DFT results

compound; space group; theory; result
Sr₂RhPt₃; R3̄m, #166; r2SCAN; "energy above the hull (EAH) 0.0 meV atom⁻¹; atomisation energy per atom 5.17 eV/atom; electronic density of states at the Fermi level N(EF) 0.33 per eV per atom; γ_band 4.62 mJ/(mol K²); crystallographic density Dx 12.19 g cm⁻³; energy of formation including the spin-orbit interaction -0.797 eV/atom"
HfZrRhCu; F4̄3m, #216; r2SCAN; "energy above the hull (EAH) 88 meV atom⁻¹; atomisation energy per atom 5.81 eV/atom; electronic density of states at the Fermi level N(EF) 0.78 per eV per atom; γ_band 7.40 mJ/(mol K²); crystallographic density Dx 10.47 g cm⁻³; energy of formation including the spin-orbit interaction -0.471 eV/atom"
ZrAsS; Immm; r2SCAN; "energy above the hull (EAH) 0.0 meV atom⁻¹; atomisation energy per atom 5.25 eV/atom; electronic density of states at the Fermi level N(EF) 0.20 per eV per atom; γ_band 1.38 mJ/(mol K²); crystallographic density Dx 5.67 g cm⁻³"
Co₃RhAl₄; P4/mmm, #123; r2SCAN; "energy above the hull (EAH) 7 meV atom⁻¹; atomisation energy per atom 4.94 eV/atom; electronic density of states at the Fermi level N(EF) 0.22 per eV per atom; γ_band 4.24 mJ/(mol K²); crystallographic density Dx 6.79 g cm⁻³"